First-principles data

At the r2SCAN+rVV10 level, silicon(II) sulfide (SiS) (space group Cmc2_1) (at 600 K) shows a median mean free path of heat-carrying phonons of 9.0 nm, a median phonon group velocity (heat-carrying modes) of 3.9 km/s and a median relaxation time τ of the heat carriers of 2.2 ps.